Computed values

Within r²SCAN, Ni2Zr2Ge3 (Cmcm) is found to have a conventional cell volume of 440.5 Å³ and a number of formula units Z of 4.
Within GGA-PBEsol, MnN (I4/mmm) is found to have a cell volume V (Z = 2) of 34.09 Å³ and a volume per atom of 8.521 Å³.